Calculations on orthorhombic zinc silicon nitride ([001]–[100] shear strain: +1.5%) with HSE06 yield a computed lowest direct bandgap of 5.178 eV, a hole conductivity effective mass (directional harmonic mean) of 1.079 mₑ, a strain energy of 0.737 meV per atom and a shear stress component of 1.539 GPa.
Calculations on beta-calcium tetraborate (at a temperature of 300 K) with r2SCAN yield a lattice thermal conductivity of 8.9 W/m·K, a κL (isotopically pure) of 9.2 W/m·K, a κ_lat (grain size 100 nm) of 6.7 W/m·K, a lattice contribution to the thermal diffusivity of 3.4 mm²/s, an isochoric heat capacity per unit volume of 2.59 MJ/(m³ K) and a Cv-weighted anharmonic phonon linewidth as % of frequency of 1.0.
Calculations on Sr2CaSnSe4 [P2/m] (at a temperature of 300 K) with r2SCAN+rVV10 yield a lattice thermal conductivity of 2.4 W/m·K, a κL (isotopically pure) of 2.4 W/m·K, a κ_lat (grain size 100 nm) of 1.8 W/m·K, a lattice contribution to the thermal diffusivity of 1.7 mm²/s, an isochoric heat capacity per unit volume of 1.41 MJ/(m³ K) and a Cv-weighted anharmonic phonon linewidth as % of frequency of 3.1.
Calculations on PdSi2 [Cmce] with r2SCAN yield a mean atomic volume of 15.4 Å3/atom.
With r2SCAN, we obtain for genthelvite (Zn4Be3Si3O12S) an electron effective mass of 0.45 mₑ.
Calculations on Ca4Al3Si [Pmm2] with r2SCAN yield a mean atomic volume of 27.3 Å3/atom.
With r2SCAN, we obtain for Ba3La2Sb4 [P-1] a computed Eg^dir of 0.46 eV.
Calculations on AgMgGaTe3 [Cc] with r2SCAN+rVV10 yield a net spin moment of 0.00 μB per atom.